First-principles data

According to r2SCAN+rVV10, Au1 Pt3 (Pm$\bar{3}$m) has a mass density of 20.84 g cm⁻³, a formation energy with respect to competing phases of 49 meV/atom, an atomisation energy per atom of 5.50 eV atom⁻¹ and a DOS at E$_F$ of 0.83 per eV per atom.
According to r²SCAN, In3 Pd2 (P$\bar{3}$m1) has a mass density of 9.27 g cm⁻³, a formation energy with respect to competing phases of -38 meV/atom, an atomisation energy per atom of 3.63 eV atom⁻¹ and a DOS at E$_F$ of 0.27 per eV per atom.
Measurements on GaAs (F-43m) at ambient pressure find a band gap of 1.43 eV (bulk). According to GW (G0W0 from PBEsol), cubic GaAs (4 GPa) has a theoretical VBM–CBM gap of 1.67 eV.
At the PBEsol level, ordered Ge$_{0.25}$Si$_{0.75}$ (Fmm2) (-1% [100] uniaxial strain) shows a compression modulus of 82 GPa.